Tl3CuTe2Se6 in C2/m, monoclinic by r²SCAN+rVV10 → interband ε2 (0.5 eV) 22, interband ε2 (0.75 eV) 28, interband ε2 (1 eV) 39, interband ε2 (1.25 eV) 36, interband ε2 (1.5 eV) 41, interband ε2 (2 eV) 28
LaY5Al4 in P4/mmm, tetragonal by r2SCAN meta-GGA → interband ε2 (3 eV) 14, interband ε2 (5 eV) 4.0
LaRh4Sn in F-43m, cubic by r2SCAN meta-GGA → interband ε2 (0.5 eV) 114, interband ε2 (0.75 eV) 58, interband ε2 (1 eV) 55, interband ε2 (1.25 eV) 42, interband ε2 (1.5 eV) 49, interband ε2 (2 eV) 26
La2Ir4AuSn3 in P-4m2 by r2SCAN meta-GGA → interband ε2 (3 eV) 12, interband ε2 (5 eV) 8.5
TiTaMoRh in F-43m, cubic by r2SCAN meta-GGA → interband ε2 (3 eV) 24, interband ε2 (5 eV) 15
SrMg2RuGa in P4/mmm, tetragonal by r2SCAN meta-GGA → interband ε2 (3 eV) 8.8, interband ε2 (5 eV) 6.1
Y4Pd12In in Im-3m, cubic by r2SCAN meta-GGA → interband ε2 (0.5 eV) 22, interband ε2 (0.75 eV) 31, interband ε2 (1 eV) 44, interband ε2 (1.25 eV) 33, interband ε2 (1.5 eV) 24, interband ε2 (2 eV) 27
half-Heusler MgCuBi by r2SCAN meta-GGA → interband ε2 (0.5 eV) 0.37, interband ε2 (0.75 eV) 3.6, interband ε2 (1 eV) 9.5, interband ε2 (1.25 eV) 16, interband ε2 (1.5 eV) 20, interband ε2 (2 eV) 14
Rh2Cu in P-3m1, trigonal by r2SCAN meta-GGA → interband ε2 (3 eV) 15, interband ε2 (5 eV) 4.3
LaZn2Ga2 in I4/mmm by r2SCAN meta-GGA → interband ε2 (0.5 eV) 37, interband ε2 (0.75 eV) 32, interband ε2 (1 eV) 27, interband ε2 (1.25 eV) 25, interband ε2 (1.5 eV) 23, interband ε2 (2 eV) 25
CaPtGa3 in Cmcm, orthorhombic by r2SCAN meta-GGA → interband ε2 (0.5 eV) 46, interband ε2 (0.75 eV) 52, interband ε2 (1 eV) 36, interband ε2 (1.25 eV) 28, interband ε2 (1.5 eV) 28, interband ε2 (2 eV) 22
Sc6Ni2Rh in Immm, orthorhombic by r2SCAN meta-GGA → interband ε2 (0.5 eV) 59, interband ε2 (0.75 eV) 40, interband ε2 (1 eV) 27, interband ε2 (1.25 eV) 29, interband ε2 (1.5 eV) 27, interband ε2 (2 eV) 24